| formula | space group | system | method | remark | result |
|---|---|---|---|---|---|
| Zn0.6B0.4O1.2–4H-SiC interface | - | - | r2SCAN with hybrid band edges | a learned potential made the glass; this method failed a lab check: barrier for electrons | electron barrier 0.192 eV |
| double perovskite Ca2FeOsO6 | - | (1 0 -1)-oriented surface, terminated by half a layer of O over half a layer of O, O, Ca2FeOs, O, 2 O, 2 O and O, from the bulk band edges | HSE | - | surface electron affinity 3.58 eV |
| HfZr2C3 | - | film, in (10-10) orientation,, slab thickness ca. 11 Å, Miller indices {211} in the underlying cubic lattice, Ge substitution at the outermost C positions | r²SCAN | - | work function 4.74 eV |
| RbTl3I4 | Cmmm | - | r2SCAN + spin-orbit coupling | - | valence spin splitting 0.00 meV; valence spin splitting coefficient α 0.00 eV Å; conduction spin splitting 0.00 meV; conduction spin splitting coefficient α 0.00 eV Å |
| Cs2V5O13 | I4mm | - | HSEsol | - | computed widest gap near the Fermi level 2.380 eV; computed gap between filled and empty levels 2.380 eV; largest spin moment on one atom 0.705 μB |
| C7H5ClN4O | P21/c | - | r2SCAN+rVV10 | - | nearest neighbours (C–H) 1.08 Å; nearest neighbours (O–N) 1.24 Å; nearest neighbours (C–N) 1.32 Å; nearest neighbours (N–N) 1.32 Å; nearest neighbours (C–C) 1.39 Å; nearest neighbours (C–Cl) 1.67 Å |
| AgSnO(AsO4) | C2/c | - | r²SCAN | - | mean on site force constant (Ag) 67 N/m; mean on site force constant (Sn) 411 N/m; mean on site force constant (As) 746 N/m; mean on site force constant (O) 251 N/m |
| ErAgSn | P-62m | - | r²SCAN | - | field gradient Vzz (Ag) -0.86 ×10²¹ V/m²; field gradient's asymmetry (Ag) 0.08 |
| Sc2Cu2Zn | Immm | - | r²SCAN | - | absorption of a small sphere in water (400 to 700 nm) 27 μm²/μm³; absorption of a small sphere in water (700 to 1350 nm) 4.6 μm²/μm³ |
| Li2ScTiS4 | P2/m | - | r²SCAN | - | formation energy -1.80 eV per atom |
| IrGeAs | P21/c | - | r²SCAN | - | electrons per atom (filled shells, Ir 5d) 7.9; band centre from the Fermi level (filled shells, Ir 5d) -3.39 eV; electrons per atom (filled shells, Ge 4s) 1.5; band centre from the Fermi level (filled shells, Ge 4s) -8.49 eV; electrons per atom (filled shells, Ge 4p) 2.6; band centre from the Fermi level (filled shells, Ge 4p) -3.72 eV |
| FePt6Cu | Fm-3m | - | r²SCAN | - | bulk modulus 246 GPa |